Compound & Symmetry & System & Method & Result \\
\hline
blue gold (AuIn$_2$) & - & +1.5% uniaxial strain along [110] & SOGGA11 & lowest optical phonon at the zone centre (negative if imaginary) 117.6 cm⁻¹ \\
AlB2P2As & I-4m2 & - & PET-OMat-S (machine-learned potential) & lowest optical phonon at the zone centre (negative if imaginary) 158.8 cm⁻¹; mean lattice thermal conductivity at 300 K 119.8 W/(m K); lattice thermal conductivity across the c axis at 300 K 144.0 W/(m K); mean lattice thermal conductivity at 300 K with a single isotope of each element 122.0 W/(m K) \\
Ac2 Li1 Os1 Se6 & Fm-3m & - & BEEF-vdW & lowest optical phonon at the zone centre (negative if imaginary) -85.23 cm⁻¹ \\
Au1 Ga2 La3 & P4/mmm & - & r2SCAN meta-GGA & lowest optical phonon at the zone centre (negative if imaginary) 44.76 cm⁻¹ \\
S1 Te5 Ti3 & P3m1 & on the lattice of Zr3STe5 & r2SCAN+rVV10 & lowest optical phonon at the zone centre (negative if imaginary) 14.71 cm⁻¹ \\
Al1 Cu1 Ga1 & F-43m & - & HISS & lowest optical phonon at the zone centre (negative if imaginary) 188.5 cm⁻¹ \\
HfTa3CN3 & Pm-3m & - & PET-OMAD-S (machine-learned potential) & lowest optical phonon at the zone centre (negative if imaginary) -93.34 cm⁻¹ \\
delafossite CuGaO$_2$ & - & at 10 GPa & DFT (PBEsol) & lowest optical phonon at the zone centre (negative if imaginary) 127.5 cm⁻¹; mean electronic relative permittivity 6.162; long-wavelength refractive index (mean over directions) 2.482; birefringence (extraordinary less ordinary index) -0.345 \\
LaPt2Al & R-3m & - & HSE06 hybrid DFT & lowest optical phonon at the zone centre (negative if imaginary) 89.58 cm⁻¹ \\
Ag1 Al2 Li1 S4 & I-4 & on the lattice of LiAgAl2Se4 & r2SCAN meta-GGA & lowest optical phonon at the zone centre (negative if imaginary) 51.95 cm⁻¹ \\
Al2 La6 O1 & Fm-3m & - & SevenNet-0 (machine-learned potential) & lowest optical phonon at the zone centre (negative if imaginary) -154.2 cm⁻¹ \\
Al4 Ge1 O10 Ti1 & Amm2 & on the lattice of Al4HfTiO10 & r2SCAN meta-GGA & lowest optical phonon at the zone centre (negative if imaginary) 90.29 cm⁻¹ \\